First-principles data

When La3InGe2 (space group Immm) is calculated with r2SCAN, the electrons per atom (filled shells, In 5p) is 1.8, the band centre from the Fermi level (filled shells, In 5p) is -1.86 eV, the electrons per atom (filled shells, Ge 4s) is 1.4, the band centre from the Fermi level (filled shells, Ge 4s) is -7.88 eV, the electrons per atom (filled shells, Ge 4p) is 2.9 and the band centre from the Fermi level (filled shells, Ge 4p) is -1.59 eV.

When interstitial Hf (Hf_i) in Hf2N2Se (space group P6_3/mmc) is calculated with r2SCAN with HSE06 band edges (remark: further charges may be stable), the emission width at 300 K (electron capture at charge +4) is 0.35 eV.

We ran r2SCAN on the (110) surface plane of TbCu4Al8 (space group I4/mmm) (a half-occupied layer of Al termination above TbCu2) and found that its work function is 3.96 eV.

When interstitial O (O_i) in lead titanate (space group C2/c) (in the growth that favours it most) is calculated with r2SCAN with HSE06 band edges (remark: further charges may be stable), the formation energy with Fermi level in mid gap is 1.23 eV.

We ran r2SCAN on MoRuP (space group Pnma) and found that its Neel temperature is 126 K, its mean field temperature is 183 K, its Curie Weiss temperature is 120 K, its magnon bandwidth is 195 meV and its fastest magnon speed is 27 km/s.

We ran r2SCAN on Co4SnSe8 (space group F-43m) (at 600 K) and found that its frequency below which heat is carried in 100 nm grains (50%) is 51 cm-1 and its frequency below which heat is carried in 100 nm grains (90%) is 103 cm-1.

We ran r2SCAN on La2Ir7 (space group R-3m) (remark: metallic, and in good metals electrons carry most of the heat) and found that its bulk over shear modulus is 3.20, its longitudinal sound speed is 4.27 km/s, its transverse sound speed is 2.01 km/s, its mean sound speed is 2.26 km/s, its Debye temperature is 255 K and its minimum lattice thermal conductivity is 0.66 W/(m K).

When Ho2SiO4S (space group Pbcm) is calculated with r2SCAN, the highest phonon frequency is 1030 cm-1, the highest longitudinal phonon frequency at gamma is 1022 cm-1, the mean phonon frequency is 382 cm-1, the Debye temperature of the mean phonon frequency is 733 K, the widest phonon gap is 255 cm-1 and the zero point energy is 71.1 meV/atom.

We ran r2SCAN on the (10-12) surface of BaLa8CoSi6O26 (space group P3) and found that its surface energy is 1.00 J/m2.

When MnFeCo3Ni2Pd (space group C2/c) is calculated with PBEsol+DMFT, the largest lasting moment of a d shell in the paramagnet is 3.540 μB and the largest instantaneous moment of a d shell is 3.700 μB.

We ran r2SCAN on SrIr2Al2 (space group I4/mmm) and found that its states at the Fermi level per eV per atom of its element (Sr 4d) is 0.28, its states at the Fermi level per eV per atom of its element (Ir 5d) is 0.46 and its states at the Fermi level per eV per atom of its element (Al 3p) is 0.29.

We ran a dielectric-dependent hybrid with spin–orbit coupling on the β-(AlxGa1−x)2O3 (x = 0.125)/β-Ga2O3 heterojunction, coherently strained to (001)-oriented β-Al0.25In0.25Ga1.5O3 and found that its electron barrier from the first layer into the second is -0.172 eV, its calculated first layer's gap is 5.055 eV and its calculated second layer's gap is 4.896 eV.

When La2Pt3AuGa4 (space group P-4m2) is calculated with r2SCAN, the unscreened plasma energy of free electrons is 4.50 eV, the least unscreened plasma energy over polarisations is 2.90 eV, the lowest plasmon is 13.13 eV, the plasmonic quality −ε1/ε2 at 633 nm is 0.59, the sunlight absorbed by an opaque piece is 37 % and the daylight through a 10 nm film is 34 %.

When Rh2TaIn (space group I4/mmm) is calculated with r2SCAN, the mean Bader charge (Rh) is -0.90 e, the mean Bader charge (Ta) is 1.39 e and the mean Bader charge (In) is 0.42 e.

We ran r2SCAN with spin–orbit coupling on VRhPd (space group Cmcm) and found that its magnetic anisotropy energy is 0.045 meV per magnetic atom.

When ZnFe(O2)F5 (space group Imma) is calculated with r2SCAN+U, the electron density of states mass is 11 m_e, the effective density of conduction states at 300 K is 9.2e+20 per cm³, the distance to the next conduction band of its spin is 0.00 eV, the distance to the conduction bottom of the other spin is 0.33 eV, the hole mass is 43 m_e and the hole density of states mass is 18 m_e.

We ran r2SCAN on RhPd3Sn4 (space group Pm) (remark: metallic, and in good metals electrons carry most of the heat) and found that its bulk over shear modulus is 2.82, its longitudinal sound speed is 4.25 km/s, its transverse sound speed is 2.09 km/s, its mean sound speed is 2.34 km/s, its Debye temperature is 261 K and its minimum lattice thermal conductivity is 0.65 W/(m K).

When SrYRh6B4 (space group Pmmm) is calculated with r2SCAN (remark: metallic, and in good metals electrons carry most of the heat), the bulk over shear modulus is 2.01, the longitudinal sound speed is 6.28 km/s, the transverse sound speed is 3.43 km/s, the mean sound speed is 3.83 km/s, the Debye temperature is 482 K and the minimum lattice thermal conductivity is 1.3 W/(m K).

When the (110) surface plane of Ni8N (space group Fm-3m) (a half-occupied layer of Ni termination above Ni4N) is calculated with r2SCAN, the outer atoms move out from slab middle (Ni) is -0.20 Å.

We ran HSE06 on UBi2O6 (space group P-3m1) (+1% biaxial strain in the (0001) plane) and found that its calculated smallest direct gap is 3.170 eV and its hole mass (harmonic mean over directions) is 1.442 m_e.

We ran r2SCAN+rVV10 on Fm-3m Pd(111) on R3m MoS2(0001) and found that its shortest distance across is 2.37 Å and its interface dipole is 0.213 eV.

We ran r2SCAN on Ba2Au4Ge3Si (space group P-4m2) and found that its bulk modulus is 76 GPa.

When amorphous Si-Al-O-N (cation ratio Si:Al = 62:38, N/(N+O) = 0.5) is calculated with r2SCAN+rVV10 (remark: a learned potential made the glass), the density is 2.93 g/cm³.

We ran r2SCAN on Li2PdF6 (space group P4_2/mnm) and found that its mean longitudinal polar phonon is 62 meV.

When the (001) surface plane of ordered Si0.5Sn0.5 (space group P4_322) (7.4 Å film, hydrogen-capped) is calculated with vdW-DF-cx, the calculated smallest direct gap is 1.678 eV.

We ran r2SCAN on Ni2PdAl2 (space group P4/mbm) and found that its absorption of a small sphere in water (400 to 700 nm) is 20 μm²/μm³ and its absorption of a small sphere in water (700 to 1350 nm) is 5.8 μm²/μm³.

When RbZn(HSeO3)2Cl (space group P2/c) is calculated with r2SCAN, the elastic constant (C44) is 16.4 GPa, the elastic constant (C55) is 15.4 GPa, the elastic constant (C66) is 6.3 GPa, the elastic constant (C15) is -0.2 GPa, the elastic constant (C25) is 1.2 GPa and the elastic constant (C35) is -10.7 GPa.

We ran PBEsol on AgCuGa2O4 (space group P-6m2) (-1.2% biaxial strain in the (0001) plane) and found that its lowest optical phonon at the zone centre (negative if imaginary) is 44.95 cm⁻¹.

When In4N3As (space group Pmm2) is calculated with PBEsol, the lowest optical phonon at the zone centre (negative if imaginary) is 59.25 cm⁻¹.

When EuCl3 (space group P21/m) is calculated with PBEsol+U, the static dielectric constant is 9.1.

We ran HSE06 on Hf4Zr2CoBi2 (space group Amm2) and found that its volume is 21.4 Å³/atom.

When Y2Cu2Ag (space group Cmmm) is calculated with r2SCAN, the elastic constant (C11) is 108 GPa, the elastic constant (C12) is 68.0 GPa, the elastic constant (C13) is 69.4 GPa, the elastic constant (C22) is 121 GPa, the elastic constant (C23) is 50.3 GPa and the elastic constant (C33) is 92.4 GPa.